Experimental results

## U2Ti (hexagonal, P6/mmm, 3 atoms per cell)
Lab-measured results
unit cell volume: 57 Å³

## MgPr (CsCl type, Pm-3m, Z = 1, 298 K)
Lab-measured results
unit cell volume: 59 Å³